Computed values

formula  space group  method  result  experiment
Pt  R-3m  r²SCAN  E_hull 44 meV per atom; cohesive energy 5.64 eV per atom; DOS at the Fermi level 1.67 per eV per atom; unrenormalized Sommerfeld coefficient γ0 3.94 mJ/(mol K²); crystallographic density Dx 21.09 g/cc; DFT+SOC formation energy 0.040 eV per atom  Pt (Fm-3m): Sommerfeld coefficient = 6.8 mJ/(mol K²) (low-temperature calorimetry); Pt (fc cubic, Fm-3m): density = 21.5 g/cm³ (293 K); Pt (fcc, Fm-3m): cohesive energy = 564 kJ/mol
ZrAt₂Br  Cmcm  r2SCAN+rVV10  E_hull 7 meV per atom; DOS at the Fermi level 0.25 per eV per atom; unrenormalized Sommerfeld coefficient γ0 2.36 mJ/(mol K²); crystallographic density Dx 6.51 g/cc; DFT+SOC formation energy -0.985 eV per atom  -
MnHfTe₄  P2/m  r2SCAN+rVV10  E_hull 50 meV per atom; cohesive energy 4.01 eV per atom; DOS at the Fermi level 0.44 per eV per atom; unrenormalized Sommerfeld coefficient γ0 6.30 mJ/(mol K²); crystallographic density Dx 7.12 g/cc; DFT+SOC formation energy -0.649 eV per atom  -
Y₄Au₅Zn₃  Pm  r²SCAN  E_hull 15 meV per atom; cohesive energy 3.94 eV per atom; DOS at the Fermi level 0.57 per eV per atom; unrenormalized Sommerfeld coefficient γ0 16.2 mJ/(mol K²); crystallographic density Dx 10.32 g/cc; DFT+SOC formation energy -0.809 eV per atom  -
Ca₃Ag₈Bi  R3m  r²SCAN  E_hull 88 meV per atom; cohesive energy 2.88 eV per atom; DOS at the Fermi level 0.45 per eV per atom; unrenormalized Sommerfeld coefficient γ0 12.6 mJ/(mol K²); crystallographic density Dx 7.59 g/cc; DFT+SOC formation energy -0.251 eV per atom  -
La5Y2Mg  Fmm2  r²SCAN  E_hull 33 meV per atom; cohesive energy 3.71 eV per atom; DOS at the Fermi level 1.17 per eV per atom; unrenormalized Sommerfeld coefficient γ0 22.00 mJ/(mol K²); crystallographic density Dx 5.36 g/cc  -
Ca₂Mg₂NiAs₃  P6₃/mmc  r²SCAN  E_hull 45 meV per atom; cohesive energy 3.61 eV per atom; DOS at the Fermi level 0.31 per eV per atom; unrenormalized Sommerfeld coefficient γ0 5.92 mJ/(mol K²); crystallographic density Dx 3.97 g/cc  -
PdCu₂Au  Pmmn  r²SCAN  E_hull 13 meV per atom; cohesive energy 3.95 eV per atom; DOS at the Fermi level 0.27 per eV per atom; unrenormalized Sommerfeld coefficient γ0 2.56 mJ/(mol K²); crystallographic density Dx 12.93 g/cc; DFT+SOC formation energy -0.134 eV per atom  -